Calculations on TiTa(PO4)3 [R3c] with r2SCAN meta-GGA yield a vib. entropy (50 K) of 22 J/(mol K), a vib. entropy (100 K) of 71 J/(mol K), a vib. entropy (200 K) of 180 J/(mol K), a vib. entropy (298 K) of 275 J/(mol K), a vib. entropy (600 K) of 500 J/(mol K) and a vib. entropy (1000 K) of 695 J/(mol K). With r2SCAN+rVV10, we obtain for C5H6O4 [P-1, triclinic] a vib. entropy (50 K) of 21 J/(mol K), a vib. entropy (100 K) of 57 J/(mol K), a vib. entropy (200 K) of 120 J/(mol K), a vib. entropy (298 K) of 171 J/(mol K), a vib. entropy (600 K) of 303 J/(mol K) and a vib. entropy (1000 K) of 440 J/(mol K). With r2SCAN meta-GGA, we obtain for Ti6Pt5Cu intermetallic [C2/m, monoclinic] an energy above the convex hull of 37 meV per atom, a cohesive energy of 5.88 eV atom⁻¹, a DOS at the Fermi level of 0.66 per eV per atom, an unrenormalized Sommerfeld coefficient γ0 of 18.6 mJ/(mol K²), a density ρ of 12.07 g/cc and a formation enthalpy with spin-orbit coupling of -0.836 eV atom⁻¹. Calculations on alpha-terbium sesquisulfide (Tb2S3) with r2SCAN meta-GGA yield a vib. entropy (50 K) of 15.5 J/(mol K), a vib. entropy (100 K) of 50.5 J/(mol K), a vib. entropy (200 K) of 113.0 J/(mol K), a vib. entropy (298 K) of 157.5 J/(mol K), a vib. entropy (600 K) of 241.0 J/(mol K) and a vib. entropy (1000 K) of 303.5 J/(mol K). With r2SCAN meta-GGA, we obtain for the palladium silver antimonide Pd6AgSb [P4/mmm, tetragonal] an energy above the convex hull of 23 meV per atom, a cohesive energy of 3.98 eV atom⁻¹, a DOS at the Fermi level of 0.72 per eV per atom, an unrenormalized Sommerfeld coefficient γ0 of 13.60 mJ/(mol K²), a density ρ of 11.4 g/cc and a formation enthalpy with spin-orbit coupling of -0.228 eV atom⁻¹. With r2SCAN meta-GGA, we obtain for MgHf2Zn6 intermetallic [P6/mmm, hexagonal] an energy above the convex hull of 37 meV per atom, a cohesive energy of 2.80 eV atom⁻¹, a DOS at the Fermi level of 0.34 per eV per atom, an unrenormalized Sommerfeld coefficient γ0 of 7.29 mJ/(mol K²), a density ρ of 8.64 g/cc and a formation enthalpy with spin-orbit coupling of -0.217 eV atom⁻¹. Calculations on Sr3STe2 [P-3m1, trigonal] with DFT (PBEsol) yield a frequency of the lowest Γ-point optical mode (negative values denote imaginary frequencies) of 67.18 1/cm, an isotropically averaged linear thermal expansion coefficient (TEC) at room temperature of 15.10 ×10⁻⁶ K⁻¹, an in-plane (⊥ c) coefficient of linear thermal expansion at room temperature of 15.84 ×10⁻⁶ K⁻¹, an αc at room temperature of 13.62 ×10⁻⁶ K⁻¹, an average Grüneisen parameter at room temperature of 1.480 and a constant-pressure heat capacity at room temperature of 148.50 J/(mol K). With r2SCAN meta-GGA, we obtain for MgZrWO6 [P42nm] a vib. entropy (50 K) of 10.8 J/(mol K), a vib. entropy (100 K) of 37.8 J/(mol K), a vib. entropy (200 K) of 103.5 J/(mol K), a vib. entropy (298 K) of 163.8 J/(mol K), a vib. entropy (600 K) of 296.1 J/(mol K) and a vib. entropy (1000 K) of 405.0 J/(mol K).